Calculated properties

DFT-HSE06 gives the (010) surface of Au3AgSn2 (Cmcm) (7.6 Å film) (remark: doubtful) a work function of 4.1 eV.

DFT-r2SCAN gives the (0001) surface plane of CaYGa4 (P6/mmm) a work function of 1.9 eV.